* Cs2NaRhCl6 (space group Fm-3m): r²SCAN+rVV10 unit-cell volume 1060 Å³, number of formula units Z 4
* HfTiMn (space group Amm2, orthorhombic): r2SCAN meta-GGA unit-cell volume 419.0 Å³, number of formula units Z 8
* Ba4HfGe3O12 (space group P4/mmm, tetragonal): GGA-PBEsol unit-cell volume 249.5 Å³, number of formula units Z 1
* ReNi2Ir2 (space group C2/m, monoclinic): r2SCAN meta-GGA unit-cell volume 128.5 Å³, number of formula units Z 2
* TiNbGe2Si2 (space group F222, orthorhombic): r²SCAN+SOC unit-cell volume (24 atoms) 363.3 Å³
* Sc2Mn3Ir (space group C2/m, monoclinic): r2SCAN meta-GGA unit-cell volume (Z = 2) 195.4 Å³
* Ru2AuGa4 (space group I4/mmm, tetragonal): AM05 unit-cell volume 217.5 Å³, number of formula units Z 2, volume per atom 15.54 Å³
* BaIn6Pb2 (space group P4/mmm, tetragonal): PET-OMAD-S (machine-learned potential) (remark: doubtful: it relaxed to a cell whose proportions differ from the given one's by over 8%) unit-cell volume 268.0 Å³, number of atoms in the cell 9, volume per atom 29.77 Å³
* Ce3Ni2O6 (space group I4/mmm, tetragonal): GGA-PBEsol unit-cell volume (Z = 2) 271.7 Å³
* Y8Sc (space group I4/mmm): r2SCAN meta-GGA unit-cell volume (Z = 2) 589.7 Å³
* rubidium calcium hydride (space group Pm-3m, cubic): r2SCAN meta-GGA unit-cell volume (Z = 1) 92.10 Å³
* Co2Ge3 (space group C2/c, monoclinic): r2SCAN meta-GGA unit-cell volume 292.5 Å³, number of formula units Z 4